{"compound": "hexagonal GaTa₃C₂", "space_group": "P6₃/mmc, No. 194", "method": "DFT-r2SCAN", "DOS at the Fermi level (SOC included) [per eV per atom]": 0.07}
{"compound": "monoclinic C₄H₂CdN₂O₂", "space_group": "C2/c, No. 15", "method": "r2SCAN+SOC", "valence-band spin splitting Δv [meV]": 0.00, "k-linear spin-splitting coefficient of the valence band [eV Å]": 0.00, "spin splitting of the conduction band [meV]": 0.00, "conduction band spin splitting parameter αc [eV Å]": 0.00}
{"compound": "ordered Ta₂W₀.₅Mo₀.₅", "system": "(110) slab, about 9 Å thick, with Cr for the outermost W", "method": "DFT-PBEsol", "magnetic moment per atom [μB/atom]": 0.02}
{"compound": "Er6CoBr10", "space_group": "P-1", "system": "at 600 K", "method": "r2SCAN+rVV10", "frequency ω at which the normalized cumulative κL of 100 nm grains reaches 50% [1/cm]": 25, "frequency ω at which the normalized cumulative κL of 100 nm grains reaches 90% [1/cm]": 74}
{"compound": "orthorhombic Ga₂Cu₉Sr₃", "space_group": "Immm, No. 71", "method": "DFT-r2SCAN", "electric field gradient (EFG) Vzz at gallium nuclei [×10²¹ V/m²]": 10.2, "electric field gradient asymmetry η at the gallium nucleus": 0.12, "magnitude of the Ga quadrupole coupling constant [MHz]": 42.4, "highest Ga NQR frequency [MHz]": 21.2}
{"compound": "monoclinic SnTeSe₄", "space_group": "P2/m, No. 10", "method": "r2SCAN+rVV10", "modulus of elasticity in shear [GPa]": 16.0, "modulus of elasticity in tension [GPa]": 40.6, "Poisson's ratio ν": 0.27, "D_calc [g/cc]": 5.71, "bulk modulus of elasticity [GPa]": 24.3, "universal anisotropy": 2.9}
{"compound": "hexagonal ScAuO₂", "space_group": "P6₃/mmc, No. 194", "method": "r2SCAN shifted to the HSE06 gap", "direct-transition absorption onset at α = 1 × 10⁴ cm⁻¹ [eV]": 3.01, "theoretical excess of the optical onset over the energy gap [eV]": 0.00, "direct-transition absorption onset at α = 10 × 10⁴ cm⁻¹ [eV]": 3.08, "direct optical absorption coefficient α at λ = 589 nm [per μm]": 0.00, "ideal solar cell efficiency for a 0.5 μm thick absorber with direct absorption only [%]": 4.5}
{"compound": "ScPd5", "space_group": "Cmmm", "method": "DFT-r2SCAN", "11 component of the elastic stiffness tensor in Voigt notation [GPa]": 213, "12 component of the elastic stiffness tensor in Voigt notation [GPa]": 141, "13 component of the elastic stiffness tensor in Voigt notation [GPa]": 144, "22 component of the elastic stiffness tensor in Voigt notation [GPa]": 214, "23 component of the elastic stiffness tensor in Voigt notation [GPa]": 147, "33 component of the elastic stiffness tensor in Voigt notation [GPa]": 209}
{"compound": "zinc-blende GeSi", "space_group": "F-43m", "system": "(211) surface", "method": "r2SCAN+rVV10", "remark": "may be polar", "surface energy [J/m^2]": 1.55}
{"compound": "orthorhombic ordered MgSc₂Sn₁.₅Si₀.₅", "space_group": "Amm2, No. 38", "method": "PET-OMat-S (machine-learned potential)", "E_form [eV atom⁻¹]": -0.52}
{"compound": "Ba5P5I3", "space_group": "C2/m", "method": "r2SCAN+rVV10", "46 component of the elastic stiffness tensor in Voigt notation [GPa]": -0.4}
{"compound": "Nb12P7", "space_group": "P-6", "method": "DFT-r2SCAN", "D(EF) [per eV per atom]": 0.32}
{"compound": "FeGaGe2", "space_group": "P-3m1", "method": "DFT-r2SCAN", "D_calc [g/cc]": 6.00, "energy above the lowest-energy combination of other phases [meV atom⁻¹]": 30, "crystal binding energy relative to isolated atoms [eV atom⁻¹]": 3.84, "density of states at the Fermi level [per eV per atom]": 0.20}
{"compound": "orthorhombic Pt₂PdY₃", "space_group": "Cmmm, No. 65", "method": "DFT-r2SCAN", "ε2 at 0.5 eV excluding the intraband (Drude) term": 22, "ε2 at 0.75 eV excluding the intraband (Drude) term": 8.3, "ε2 at 1 eV excluding the intraband (Drude) term": 5.2, "ε2 at 1.25 eV excluding the intraband (Drude) term": 6.4, "ε2 at 1.5 eV excluding the intraband (Drude) term": 11, "ε2 at 2 eV excluding the intraband (Drude) term": 8.7}
{"compound": "cubic magnesium metastannate(211) surface", "space_group": "Pm-3m, No. 221", "method": "DFT-r2SCAN", "remark": "perhaps lowered by a distortion", "surface energy [J/m^2]": 0.67}
{"compound": "MnCmTeO6", "space_group": "C2/c", "method": "r2SCAN+U", "E_form [eV atom⁻¹]": -2.19}
{"compound": "tetragonal ordered Ba₀.₅Ca₀.₅RuSi", "space_group": "P4mm, No. 99", "method": "DFT-r2SCAN", "D(EF) [per eV per atom]": 0.49}
{"compound": "tetragonal Cu₂Hf₃", "space_group": "I4/mmm, No. 139", "system": "at 4 GPa", "method": "DFT-r2SCAN", "average DOS within approximately ±0.2 eV of the Fermi level [states/eV per atom]": 0.662}
{"compound": "tetragonal Ag₂BaSiSe₄", "space_group": "I-42m, No. 121", "system": "+1% biaxial strain in the (001) plane", "method": "DFT (LDA)", "strain energy [meV atom⁻¹]": 1.443, "direction-averaged in-plane stress σip (positive for tension) [GPa]": 0.961}
{"compound": "RuCuZnAl", "space_group": "Pmmm", "method": "DFT-r2SCAN", "reflectance at 450 nm [%]": 40, "reflectance at 550 nm [%]": 45, "reflectance at 633 nm [%]": 51, "reflectance at 650 nm [%]": 52}
{"compound": "α-magnesium orthogermanate", "method": "DFT-r2SCAN", "compressive thermal stress along a per unit temperature rise in a fixed cell at 300 K [MPa/K]": 3.4, "thermal pressure slope ∂Pth/∂T along b at 300 K [MPa/K]": 3.3, "thermal pressure slope ∂Pth/∂T along c at 300 K [MPa/K]": 3.5}
{"compound": "MgHfPd", "space_group": "P4/nmm", "method": "DFT-PBEsol", "modulus of elasticity in shear [GPa]": 48, "modulus of elasticity in tension [GPa]": 122}
{"compound": "Mn2As", "space_group": "P4/nmm", "system": "(101) surface, ending in Mn over Mn and As", "method": "DFT-r2SCAN", "WF [eV]": 3.16}
{"compound": "hexagonal Gd2O3", "space_group": "P-3m1", "system": "+1.6% biaxial strain in the (11-20) plane", "method": "DFT-HSE06", "magnetic moment per atom [μB/atom]": 2.80}
{"compound": "tetragonal V₂PmPrO₈", "space_group": "I-4m2, No. 119", "method": "DFT-r2SCAN", "E_form [eV atom⁻¹]": -3.25}
{"compound": "monoclinic NbTeS₄", "space_group": "C2/m, No. 12", "method": "r2SCAN+D3(BJ)", "average volume per atom [Å³/atom]": 22.3}
{"compound": "LaMg2Bi3", "space_group": "Pmc21", "method": "r2SCAN+rVV10", "E_form [eV atom⁻¹]": -0.52}
{"compound": "Hg3Cd3SSe5", "space_group": "P3m1", "method": "PET-MAD-S 1.6 (machine-learned potential)", "average volume per atom [Å³/atom]": 28.7}
{"compound": "cubic Mg₃Si₆P₈", "space_group": "P4₃32, No. 212", "system": "self-trapped hole polaron", "method": "DFT-r2SCAN", "self-trapping energy [eV]": 0.08}
{"compound": "Ti3V2N4", "space_group": "C2/m", "system": "at 4 GPa", "method": "DFT-PBEsol", "average DOS within approximately ±0.2 eV of the Fermi level [states/eV per atom]": 0.301, "arithmetic mean of the Voigt and Reuss shear moduli [GPa]": 170.4, "VRH Young's modulus [GPa]": 423.5, "ν (Hill average)": 0.243, "vL (polycrystal) [km s⁻¹]": 9.330, "isotropic aggregate VS [km s⁻¹]": 5.437}
{"compound": "triclinic C₄H₃Cl₄O₄Rb", "space_group": "P-1, No. 2", "method": "r2SCAN+rVV10", "effective mass of electrons in the layer plane [m_e]": 9.0, "DOS effective mass md* of the conduction band [m_e]": 9.4, "Nc at 300 K [cm⁻³]": 7.3e+20, "energy separation to the next conduction band [eV]": 0.01, "effective hole mass [m_e]": 12, "in-plane mh* [m_e]": 14}
{"compound": "orthorhombic Bi₂Sn₂Mg(011) surface", "space_group": "Cmc2₁, No. 36", "method": "r2SCAN+rVV10", "surface energy [J/m^2]": 0.45}